First-principles data

Ti2MoZn (P4/mmm) | r²SCAN | average partial charge on titanium by Bader partitioning 1.12 e | average partial charge on molybdenum by Bader partitioning -1.25 e | average partial charge on zinc by Bader partitioning -0.99 e
antiferroelectric KCN | r²SCAN (remark: without LO-TO splitting) | ω_max(Γ) 2141 cm⁻¹